Ge(100) with an epitaxial BaTiO3 overlayer, with 0 added O atoms by r²SCAN+rVV10 (remark: carriers leaked into the film; an idealized interface; not checked against measurements) -> inverse interface capacitance with frozen ions 9.7 m²/F, added equivalent oxide thickness with frozen ions 3.3 Å